formula  symmetry  functional  remark  result
Hg2GeS4  I-42m  r2SCAN+rVV10  -  unit cell volume 346.1 Å³; number of formula units Z 2; volume per atom 24.72 Å³
Sc4YN5  I4/mmm  r2SCAN  -  conventional cell volume 242.2 Å³; number of formula units Z 2; volume per atom 12.11 Å³
Fe3InCd2  P4/mmm  SevenNet-l3i5 (machine-learned potential)  -  cell volume (Z = 1) 95.75 Å³
lanthanum vanadite  Imma  r2SCAN+U  -  unit-cell volume 242.2 Å³; number of atoms in the cell 20; volume per atom 12.11 Å³
SrNiSeO6  P312  PBEsol  -  volume of the conventional unit cell 110.5 Å³; number of formula units Z 1; volume per atom 12.28 Å³
CsPd4Se2Cl4  P-42m  r2SCAN  -  unit cell volume (Z = 1) 290.9 Å³; volume per atom 26.45 Å³
Ti2F3Br3  Amm2  r2SCAN+D3(BJ)  -  conventional cell volume (16 atoms) 368.4 Å³; volume per atom 23.03 Å³
In2Al3P2As3  Imm2  PET-MAD-S 1.6 (machine-learned potential)  -  unit-cell volume (20 atoms) 479.1 Å³
NaLiCl2  P4/mmm  PBEsol  -  unit cell volume 77.79 Å³; number of formula units Z 1
GeSi2C2Sn  I-4m2  PBEsol  -  conventional cell volume 183.6 Å³; number of atoms in the cell 12
TaAu2  P2_1/m  HSE06  -  unit cell volume (Z = 2) 103.9 Å³
BaLaAgO3  P21/m  r2SCAN  -  conventional cell volume 245.3 Å³; number of atoms in the cell 12
CaAlYZn  P4mm  PBEsol  -  unit cell volume (Z = 1) 92.94 Å³
Cr3Si-type V3Pt  -  HSE06  -  volume of the conventional unit cell 108.1 Å³; number of formula units Z 2; volume per atom 13.52 Å³
Sc3FeGa3Sn2  P-62m  r2SCAN  -  cell volume 172.4 Å³; number of atoms in the cell 9
SiGe  Iba2  BEEF-vdW  -  volume of the unit cell 324.6 Å³; number of formula units Z 8
Cu2GaAlS4  I-4  r2SCAN  -  unit cell volume 295.5 Å³; number of atoms in the cell 16; volume per atom 18.47 Å³
C3H4SeS  P-1  PBE+D3  -  cell volume V 242.8 Å³; number of formula units Z 2
Pt2NiSi3  R3m  r2SCAN  -  volume of the conventional unit cell (hexagonal axes) 276.3 Å³; number of formula units Z 3
Lu2Y2C3  I2_13  r2SCAN+rVV10  -  unit cell volume (28 atoms) 460.0 Å³
MnFe5Al4  P4/mmm  HISS  doubtful: it relaxed to a cell whose proportions differ from the given one's by over 8%  conventional cell volume 139.0 Å³; number of atoms in the cell 10
magnesium orthoborate  Pnnm  HSE06  -  cell volume (Z = 2) 204.2 Å³
MgTaPt2  P4/mmm  OFR2  -  cell volume 62.59 Å³; number of atoms in the cell 4
Ca2Ga3Zn  Cm  LDA  -  unit cell volume 234.0 Å³; number of atoms in the cell 12